Computed values

| Compound | Method | Remark | Electron barrier [eV] | Hole barrier [eV] |
|---|---|---|---|---|
| PdTe2/GaTe monolayer junction | r2SCAN+rVV10 with HSE06 band edges | this method failed a lab check: a barrier's change between two contacts, against spectra | 1.071 | 1.051 |